Computed values

| Formula | Symmetry | Case | Functional | Remark | Result |
|---|---|---|---|---|---|
| CuGa2 with Ni on 1 of 7 Cu sites and Sb on 3 of 14 Ga sites | - | - | r²SCAN | it fails the test of stability | volume change on formation from the elements -7.80 %; enthalpy of formation from the elements -0.0181 eV/atom; energy above the convex hull of competing phases 0.16 eV/atom |
| rhombohedral W2CoIr3 | R-3m | - | PBEsol+DMFT | not the ground state | Sommerfeld coefficient γ 30.546 mJ/(mol K²) |
| La2NiP2 | I4/mmm | +1.5% biaxial strain in the (100) plane | PBEsol+DMFT | - | Sommerfeld coefficient γ 4.375 mJ/(mol K²) |
| Ni5SiAs | P4/mmm | - | PBEsol+DMFT | - | Sommerfeld coefficient γ 12.334 mJ/(mol K²) |
| tetragonal Ta2Ti | I4/mmm | - | PET-OMAD-S (machine-learned potential) | - | frequency of the lowest Γ-point optical mode (negative values denote imaginary frequencies) 135.6 cm⁻¹; mean linear thermal expansivity at room temperature 8.658 10⁻⁶/K; mode-averaged Grüneisen parameter at room temperature 1.629; constant-pressure heat capacity at room temperature 73.17 J/(mol K); entropy (298.15 K) 122.43 J/(mol K) |
| tetragonal Hf4FeGa | P4/mcc | - | PBEsol+DMFT | - | Sommerfeld coefficient γ 12.828 mJ/(mol K²) |
| trigonal CaMg2P2 | P-3m1 | - | PET-OMAD-S (machine-learned potential) | - | frequency of the lowest Γ-point optical mode (negative values denote imaginary frequencies) 162.3 cm⁻¹; mean linear thermal expansivity at room temperature 13.45 10⁻⁶/K; in-plane (⊥ c) coefficient of linear thermal expansion at room temperature 11.21 10⁻⁶/K; linear thermal expansion coefficient parallel to the c axis at room temperature 17.93 10⁻⁶/K; mode-averaged Grüneisen parameter at room temperature 1.266; constant-pressure heat capacity at room temperature 113.95 J/(mol K) |
| orthorhombic Pd8Sn2Sb | Immm | - | r²SCAN | - | E_above_hull 39 meV/atom; cohesive energy (E_coh) 4.26 eV/atom; electronic density of states at the Fermi level N(E_F) 0.39 per eV per atom; Sommerfeld parameter γ from the bare DOS at E_F 10.0 mJ/(mol K²); density 10.84 g/cm^3; energy of formation including the spin-orbit interaction -0.443 eV/atom |
| RbPtPb | C2/m | - | r²SCAN | - | E_above_hull 26 meV/atom; cohesive energy (E_coh) 3.40 eV/atom; electronic density of states at the Fermi level N(E_F) 0.28 per eV per atom; Sommerfeld parameter γ from the bare DOS at E_F 2.01 mJ/(mol K²); density 8.37 g/cm^3; energy of formation including the spin-orbit interaction -0.302 eV/atom |
| monoclinic Th3Pd2Si4 | C2/m | - | r²SCAN, harmonic | - | first phonon band gap edge ratio from r2SCAN (upper/lower, 1 when there is no gap) 1.09; DFT-r2SCAN zero point energy 33.6 meV/atom; lattice vibrational entropy (r2SCAN, T = 298 K) 305.1 J/(mol K) |
| monoclinic Ti8GaSb2 | C2/m | - | r²SCAN | - | E_above_hull 77 meV/atom; cohesive energy (E_coh) 4.50 eV/atom; electronic density of states at the Fermi level N(E_F) 0.52 per eV per atom; Sommerfeld parameter γ from the bare DOS at E_F 13.5 mJ/(mol K²); density 5.87 g/cm^3; energy of formation including the spin-orbit interaction -0.371 eV/atom |
| orthorhombic Ba2PtAuIn4 | Amm2 | - | r²SCAN | - | E_above_hull 18 meV/atom; cohesive energy (E_coh) 3.55 eV/atom; electronic density of states at the Fermi level N(E_F) 0.52 per eV per atom; Sommerfeld parameter γ from the bare DOS at E_F 9.76 mJ/(mol K²); density 8.35 g/cm^3; energy of formation including the spin-orbit interaction -0.701 eV/atom |